First-principles data

r2SCAN+U gives Fe12O13 [P1, no. 1] (at 300 K) a phonon frequency below which 50% of the heat is carried for a grain size of 100 nm of 74 cm^-1 and a phonon frequency below which 90% of the heat is carried for a grain size of 100 nm of 185 cm^-1.

r2SCAN predicts that β-Ca3Al2N4 has an energy separation between the two highest valence bands of 0.17 eV.